At the r²SCAN+U level, monoclinic IrNiO4 (P2/c, No. 13) shows a distance to the next valence band of its spin of 0.00 eV.
According to r²SCAN+rVV10, rhombohedral Pu3S8ScTl4 (R-3m, No. 166) has a distance to the next valence band of its spin of 0.00 eV.